Computed values

MoSSe/ZrSSe vdW heterojunction by r2SCAN+rVV10 with HSE06 band edges (remark: this method failed a lab check: barrier for holes) -> hole barrier from the lower sheet into the upper -0.691 eV